Calculated properties

PBEsol gives Mg2ZnBN3 (P63/mmc) a reciprocal of the direction-averaged inverse hole effective mass of 0.436 m0, a Voigt–Reuss–Hill shear modulus of 39.54 GPa, an aggregate Young's modulus Y (VRH) of 106.6 GPa, a C11 of 185.7 GPa and a C12 of 96.58 GPa. HLE17 predicts that carbon diselenide (P42/mnm) (P = 6 GPa) (remark: doubtful) has a reciprocal of the direction-averaged inverse hole effective mass of 0.545 m0. r2SCAN predicts that Sr3Ge2O7 (I4/mmm) has a reciprocal of the direction-averaged inverse hole effective mass of 1.439 m0. mBEEF predicts that gallium niobate (Pnc2) (remark: doubtful) has a reciprocal of the direction-averaged inverse hole effective mass of 2.473 m0. r²SCAN+D3(BJ) gives C2H4P4 (Cc) (P = 1.5 GPa) a reciprocal of the direction-averaged inverse hole effective mass of 0.940 m0. r2SCAN predicts that InAl2Ga2Sb5 (Cm) (Cm configuration) has a reciprocal of the direction-averaged inverse hole effective mass of 0.129 m0 and a ΔE vs. Imm2 order of -0.758 meV/atom. r2SCAN gives K5AuI2Br2 (Cm) a reciprocal of the direction-averaged inverse hole effective mass of 4.307 m0, a largest normal-mode wavenumber at the simulation cell's Brillouin-zone center of 135.2 1/cm and a mixing energy relative to K5AuI4 and K5AuBr4 in the C2/m structure of 4.984 meV/atom. HSE06+D3 predicts that C6H5AsO3 (P21/m) (P = 1 GPa) (remark: doubtful) has a reciprocal of the direction-averaged inverse hole effective mass of 2.667 m0.